Calculated properties

According to r²SCAN, the (10-10) face of zirconium lead oxide Zr5Pb3O [P63/mcm, no. 193] (Pb-terminated, with Zr beneath) has a work function of 4.11 eV. At the r²SCAN+rVV10 level, the (10-12) face of titanium phosphide TiP [P63/mmc, no. 194] shows a work function of 3.43 eV. According to TM, the (100) surface of TiAl3N4 [I4/mmm] (6.2 Å film) has a work function of 2.16 eV. According to GGA-PBEsol, the (100) face of TiV2Mn intermetallic [Immm, no. 71] (4.4 Å thick film) (remark: doubtful) has a work function of 3.77 eV. According to r²SCAN, the (111) face of MgAg2Ga intermetallic [Fm-3m, no. 225] (Ag-terminated, with Ga beneath) has a work function of 3.89 eV. According to r²SCAN, a (100)-oriented W3Ru2SiC surface [Fd-3m, no. 227] has a work function of 4.27 eV. According to HSEsol, the (110) face of MgScNi intermetallic [P4/mmm, no. 123] (9.0 Å thick film) has a work function of 3.61 eV. At the r²SCAN level, the (11-26) surface of Zr3O [R32] (ending in O over 3 Zr) shows a work function of 3.58 eV. According to r²SCAN+rVV10, the (101) face of Hf2In intermetallic [I4/mcm, no. 140] has a work function of 4.07 eV. At the r²SCAN level, the (0001) face of manganese iron germanide MnFeGe [P-3m1, no. 164] (Ge-terminated, with Fe beneath) shows a work function of 4.60 eV. According to r²SCAN, the (11-20) face of cobalt aluminum silicide CoAl6Si2 [P-62m, no. 189] (Al-terminated, with 2 Al and CoSi2 beneath) has a work function of 3.76 eV. At the GGA-PBEsol level, the (001) surface of CoPd2 [I4/mmm] (11.1 Å film) shows a work function of 4.96 eV. According to r²SCAN, the (110) surface of NiSi3P4 [I-42m] (ending in NiSiP2 over Si2P2) has a work function of 5.05 eV. According to WC, the (100) face of calcium zinc phosphide CaZnP [C2/m, no. 12] (9.6 Å thick film) has a work function of 3.12 eV. According to r²SCAN, the (10-12) surface of Sc2MgN [P63/mmc] has a work function of 3.38 eV. At the r²SCAN level, a (100)-oriented A15 Nb3Sb surface (terminated by a half layer of Nb, with Nb2Sb beneath) shows a work function of 3.76 eV. At the r²SCAN level, the (100) face of SrAg2Al5 intermetallic [Immm, no. 71] (SrAg2Al5-terminated, with SrAg2Al5 beneath) shows a work function of 4.12 eV. At the r²SCAN level, the (110) surface of La4Mn3AlSi4B12 [C222] shows a work function of 3.59 eV. At the GGA-PBEsol level, the (110) surface of Mg3Ir2Ag [P4/mmm] (6.7 Å film) shows a work function of 4.42 eV. According to r²SCAN, a (100)-oriented fluorite-type AuGa2 surface (terminated by a half layer of Au, with 2 Ga beneath) has a work function of 4.62 eV. According to r²SCAN, the (010) surface of La2YRhAl3Si2 [Amm2] (ending in La over Si) has a work function of 2.53 eV. At the r²SCAN level, the (112) surface of MgSiB2 [P42/mmc] shows a work function of 4.18 eV. At the r²SCAN level, the (013) face of La3Y2Mg3 intermetallic [Immm, no. 71] (La-terminated, with La and La beneath) shows a work function of 2.71 eV. According to r²SCAN+rVV10, the (010) surface of Pd2Se3 [Pbcn] has a work function of 5.26 eV. At the r²SCAN level, the (301) face of Pd6CuZn2 intermetallic [P42/mnm, no. 136] shows a work function of 4.91 eV. At the GGA-PBEsol level, the (11-20) face of gold molybdenum nitride AuMoN2 [P63/mmc, no. 194] shows a work function of 4.15 eV. According to GGA-PBEsol, a (100) film of Mg2Zn2Al (about 13 Å thick (on the ordered crystal's own axes), with In for the outermost Mg) has a work function of 4.27 eV. According to r²SCAN, the (110) face of barium niobium oxide BaNb8O14 [Pbam, no. 55] (terminated by a half layer of Ba2O2, with Nb beneath) has a work function of 3.39 eV. At the r²SCAN level, the (110) face of strontium magnesium germanide SrMg4Ge2 [P42/mnm, no. 136] (terminated by a half layer of Mg, with Mg2Ge beneath) shows a work function of 3.39 eV. According to r²SCAN, the (100) face of neodymium ytterbium sulfide NdYbS3 [Cmcm, no. 63] (NdYbS3-terminated, with NdYbS3 beneath) has a work function of 5.03 eV. According to DFT-LDA, the (010) surface of TiNiAl6 [C2/m] (9.8 Å film) has a work function of 4.17 eV. According to r²SCAN+rVV10, the (001) face of neodymium bismuth telluride Nd5Bi4Te [I4/m, no. 87] has a work function of 3.58 eV.